formula; space group; method; remark; result
SnPb4Se5S; C2/m; PBEsol; -; "cell volume 608.6 Å³; number of atoms in the cell 22"
InGaTe2; P63mc; HSE06+D3; -; "cell volume 249.6 Å³; number of formula units Z 2"
Y3CuAs2O2; R3m; r2SCAN+rVV10; -; "cell volume (hexagonal axes) 434.2 Å³; number of atoms in the cell 24; volume per atom 18.09 Å³"
HgAuBi2As2; Pm; AM05; -; "cell volume 145.4 Å³; number of atoms in the cell 6"
Rb2AuCl; R3m; PET-OMat-S (machine-learned potential); -; "cell volume (hexagonal axes) 492.3 Å³; number of formula units Z 3"
Pd4Zn2AgSn; P4/mmm; GAM; doubtful: it relaxed to a cell whose proportions differ from the given one's by over 8%; cell volume (8 atoms) 132.0 Å³
Co4ZnGa3; R-3m; r²SCAN; -; cell volume (hexagonal axes, 24 atoms) 274.8 Å³
RuRh2; P-3m1; PBEsol; -; "cell volume 80.82 Å³; number of formula units Z 2"